Computed values

K2PdS [Cmcm] | r2SCAN, harmonic | band-edge frequency ratio f_upper/f_lower of the first phononic bandgap calculated with r2SCAN (1 if no gap exists) 1.06 | r2SCAN-calculated energy of zero-point motion 24.7 meV atom⁻¹ | harmonic vibrational entropy at 298 K from r2SCAN 158.4 J/(mol K)
Nb4N5 [I4/m, No. 87] | r2SCAN, harmonic | band-edge frequency ratio f_upper/f_lower of the first phononic bandgap calculated with r2SCAN (1 if no gap exists) 1.19 | r2SCAN-calculated energy of zero-point motion 69.9 meV atom⁻¹ | harmonic vibrational entropy at 298 K from r2SCAN 160.2 J/(mol K)